{"formula": "orthorhombic Ga1 Mg2 Mn1 N4", "sg": "Pmn2_1", "xc": "r²SCAN", "magnetic ordering (Curie) temperature [K]": 12, "magnetic ordering temperature in the mean-field approximation [K]": 19, "Θ_CW [K]": 19, "bandwidth of the spin-wave dispersion [meV]": 13, "spin-wave exchange stiffness D [meV Å²]": 12, "micromagnetic exchange stiffness [pJ/m]": 0.10}
{"formula": "EuCu", "sg": "Pm-3m", "xc": "r²SCAN+U", "magnetic ordering (Curie) temperature [K]": 219, "magnetic ordering temperature in the mean-field approximation [K]": 237, "Θ_CW [K]": 237, "bandwidth of the spin-wave dispersion [meV]": 31}
{"formula": "NiMnIO6", "sg": "C2/c", "xc": "r²SCAN+U", "magnetic ordering (Curie) temperature [K]": 130, "magnetic ordering temperature in the mean-field approximation [K]": 202, "Θ_CW [K]": 190, "bandwidth of the spin-wave dispersion [meV]": 72, "spin-wave exchange stiffness D [meV Å²]": 73, "micromagnetic exchange stiffness [pJ/m]": 1.8}
{"formula": "cubic Ba2 Bi1 Mg1 O6", "sg": "Fm-3m", "xc": "r²SCAN", "magnetic ordering (Curie) temperature [K]": 118, "magnetic ordering temperature in the mean-field approximation [K]": 151, "Θ_CW [K]": 151, "bandwidth of the spin-wave dispersion [meV]": 651}
{"formula": "Sc6IrP2", "sg": "P-62m", "xc": "r²SCAN", "magnetic ordering (Curie) temperature [K]": 266, "magnetic ordering temperature in the mean-field approximation [K]": 423, "Θ_CW [K]": 406, "bandwidth of the spin-wave dispersion [meV]": 628}
{"formula": "tetragonal La2 Mo2 O7", "sg": "I4_1/a", "xc": "r²SCAN+U", "magnetic ordering (Curie) temperature [K]": 181, "magnetic ordering temperature in the mean-field approximation [K]": 273, "Θ_CW [K]": 273, "bandwidth of the spin-wave dispersion [meV]": 99, "spin-wave exchange stiffness D [meV Å²]": 168, "micromagnetic exchange stiffness [pJ/m]": 1.8}
{"formula": "rhombohedral Ni3 S1 Se3 V1", "sg": "R3m", "xc": "r²SCAN", "magnetic ordering (Curie) temperature [K]": 231, "magnetic ordering temperature in the mean-field approximation [K]": 421, "Θ_CW [K]": 421, "bandwidth of the spin-wave dispersion [meV]": 420}
{"formula": "monoclinic Cr5 Cs1 Se8", "sg": "C2/m", "xc": "r²SCAN", "magnetic ordering (Curie) temperature [K]": 163, "magnetic ordering temperature in the mean-field approximation [K]": 309, "Θ_CW [K]": 280, "bandwidth of the spin-wave dispersion [meV]": 86}